Calculated properties

Within r2SCAN+rVV10, Au4PCl (space group P-1) is found to have a conventional cell volume of 1494 Å³ and a number of atoms in the cell of 72.
Be2Al3SiC2N3 (space group R3m) was studied in r2SCAN+rVV10, where its conventional cell volume (hexagonal axes) equals 313.5 Å³ and its number of formula units Z equals 3.
NbMoSe4 (space group Pmma) was studied in PBE+D3(BJ), where its conventional cell volume (12 atoms) equals 243.2 Å³.
Within DFT-r2SCAN, sodalite-type Sr4Al6O12S is found to have a conventional cell volume of 797.6 Å³ and a number of formula units Z of 2.